DFT results

According to PET-OMat-S (machine-learned potential), PbCd2HgSe4 (Ama2, no. 40) has a transverse elastic wave velocity in the polycrystal of 1.075 km s⁻¹ and a Debye temperature Θ_D from the average sound velocity of 113.6 K.
According to DFT-PBEsol, AgHg2InSe2S2 (Fmm2, no. 42) has a transverse elastic wave velocity in the polycrystal of 1.492 km s⁻¹ and a Debye temperature Θ_D from the average sound velocity of 168.7 K.
According to DFT-PBEsol, MgGaAlSe2TeS (P1, no. 1) has a transverse elastic wave velocity in the polycrystal of 2.111 km s⁻¹ and a Debye temperature Θ_D from the average sound velocity of 236.9 K.
According to PET-OMat-S (machine-learned potential), K2InBiIBr5 (P1, no. 1) has a transverse elastic wave velocity in the polycrystal of 1.047 km s⁻¹ and a Debye temperature Θ_D from the average sound velocity of 101.0 K.
At the MEAM (force field) level, Ni2MnFe (Pmm2) shows a transverse elastic wave velocity in the polycrystal of 2.847 km s⁻¹ and a Debye temperature Θ_D from the average sound velocity of 419.7 K.
According to DFT-r2SCAN, IrMn (P4/mmm, no. 123) has a transverse elastic wave velocity in the polycrystal of 2.772 km s⁻¹ and a Debye temperature Θ_D from the average sound velocity of 382.1 K.
At the DFT-r2SCAN level, Fe5Pt4Pd (P4/mmm) shows a transverse elastic wave velocity in the polycrystal of 2.432 km s⁻¹ and a Debye temperature Θ_D from the average sound velocity of 337.6 K.
According to PET-OMAD-S (machine-learned potential), VMo (Pm-3m, no. 221) has a transverse elastic wave velocity in the polycrystal of 2.417 km s⁻¹ and a Debye temperature Θ_D from the average sound velocity of 337.6 K.
At the SevenNet-l3i5 (machine-learned potential) level, Ba2Y2LiAg3 (I4mm, no. 107) shows a transverse elastic wave velocity in the polycrystal of 1.484 km s⁻¹ and a Debye temperature Θ_D from the average sound velocity of 158.7 K.
According to PET-OMAD-S (machine-learned potential), Ag3AuIn8 (Pm-3m, no. 221) has a transverse elastic wave velocity in the polycrystal of 1.177 km s⁻¹ and a Debye temperature Θ_D from the average sound velocity of 138.8 K.
According to DFT-r2SCAN, Ru4CoNi5 (P2/m, no. 10) (remark: doubtful) has a transverse elastic wave velocity in the polycrystal of 3.404 km s⁻¹ and a Debye temperature Θ_D from the average sound velocity of 492.9 K.
According to DFT-r2SCAN, Rh3VAs4 (Pm, no. 6) has a transverse elastic wave velocity in the polycrystal of 2.786 km s⁻¹ and a Debye temperature Θ_D from the average sound velocity of 370.4 K.